First-principles data

## intermetallic Ba$_2$ZnSn$_2$ in C2/m
r2SCAN results
remark: metallic, and in good metals electrons carry most of the heat
bulk modulus divided by modulus of rigidity: 1.48
compressional wave velocity: 3.36 km s⁻¹
shear sound velocity: 2.00 km s⁻¹
average elastic wave velocity v$_m$: 2.22 km s⁻¹
Debye temp.: 205 K
minimum lattice thermal conductivity κ$_{min}$: 0.40 W m-1 K-1

## intermetallic NbAg$_4$ in C2/m, keeping the VAg$_4$ lattice
r2SCAN-L results
density of states within about 0.4 eV of the Fermi energy: 0.808 states/eV per atom

## copper indium sulfide (CuInS$_2$) in Pna2$_1$
r2SCAN + spin-orbit coupling results
remark: The undoped crystal's own electrons and holes change the coefficient by 10 μV/K or more up to 10¹⁹ per cm³ at 600 K and up to 10²⁰ at 900 K, and the second set's often at heavier doping and lower temperature too. Those values, of which some even have their sign reversed, hang on the gap, and on giving electrons and holes the same relaxation time. r2SCAN usually makes a gap too narrow. HSE06 gives these bands a gap of 1.21 eV
intrinsic thermopower at room temperature: -559 μV K⁻¹
intrinsic thermopower at 600 K: -270 μV K⁻¹
intrinsic thermopower at 900 K: -185 μV K⁻¹

## sillenite Bi$_{12}$SiO$_{20}$(110), outermost layer Bi, subsurface 3 O, from the bulk band edges
HSE06 results
surface IP: 6.13 eV

## C$_2$H$_7$N$_3$Se$_2$ in P$\bar{1}$
DD-r2SCANH results
computed E$_g$^dir: 2.734 eV

## Y4Co7Si6 in Im-3m
r2SCAN results
lightness (L*): 79
a*: -1
b* value: 10
CIELAB chroma: 10

## P-4m2 AlInP2(112) [zincblende (110)] on I-42d CuInS2(110), fit 2
r2SCAN+rVV10 results
remark: not checked against measurements
E$_v$(film) - E$_v$(substrate): -0.38 eV
E$_c$(film) - E$_c$(substrate): 1.07 eV

## rubidium lead cobalt fluoride (Rb$_2$PbCoF$_6$) in C2/m
r2SCAN+U results
energy above hull (E$_{hull}$): 25 meV/atom
density: 5.26 g/cm3
DFT+SOC formation energy: -2.640 eV/atom

## CrRhSbO$_6$ in P4$_2$nm
r2SCAN+U results
magnetic moment: 0.22 Bohr magnetons per atom

## FeN in Pmmn
r2SCAN results
electron band mass: 2.80 m_e

## intermetallic LaZrTaIr$_2$ in I$\bar{4}$m2
r2SCAN results
interband ε$_2$ averaged over 800–2500 nm: 25

## FeB-type HfSi
PBEsol + spin-orbit coupling results
room-temperature resistivity: 24.0 μΩ-cm

## Sc$_4$GeAsTe$_2$ in P2/m, substitutional Sn impurity at the As site, substituted fraction x = 1/4
r2SCAN results
density of states within about 0.4 eV of the Fermi energy: 0.304 states/eV per atom

## ordered Cs$_{0.75}$K$_{0.25}$F in Cmmm
HSE06 results
computed E$_g$: 7.17 eV

## intermetallic Ti$_2$NbFe$_9$ in R$\bar{3}$m
r2SCAN results
Ti 3d projected DOS at the Fermi level (states/eV per Ti atom): 0.44
Nb 4d projected DOS at the Fermi level (states/eV per Nb atom): 1.15
Fe 3d projected DOS at the Fermi level (states/eV per Fe atom): 0.39

## intermetallic MgPd$_2$Al$_9$ in I4$_1$/amd
r2SCAN results
incompressibility: 97 GPa

## titanium nickel nitride (Ti$_4$NiN$_2$) in Cmcm
r2SCAN results
DOS at E$_F$: 0.58 per eV per atom

## calcium hafnium rhodium silicide (CaHfRh$_4$Si$_4$) in P4/mmm
r2SCAN results
magnetic moment: 0.00 Bohr magnetons per atom

## Hf3Ni5 in Cmcm
r2SCAN results
V/N: 14.4 Å³/atom

## Be$_4$Se$_3$O in P$\bar{4}$3m
PBEsol results
ε$_s$: 9.8

## Cs3WBr8 in Cmc21
r2SCAN+U+rVV10 results
V/N: 36.8 Å³/atom

## K2PbSnAs2 in P3m1, neutral As-on-Sn antisite, 24-atom cell
r2SCAN results
remark: doubtful: the moment doesn't fit the electron count, so bands are partly filled on this k-mesh
net μ$_{spin}$ per cell: 0.556 μ_B
largest atomic spin magnetic moment: 0.114 μ_B

## KLi$_4$CuO$_2$Se in P4/mmm
HSE06 results
computed E$_g$^dir: 2.808 eV

## lithium silver plutonium bromide (Li$_2$AgPuBr$_8$) in P$\bar{1}$
r2SCAN+rVV10 results
magnetic moment: 0.00 Bohr magnetons per atom